* trigonal barium nickel tantalate (Ba3NiTa2O9) in #164: r²SCAN+U spin magnetic moment of Ni 1.74 μB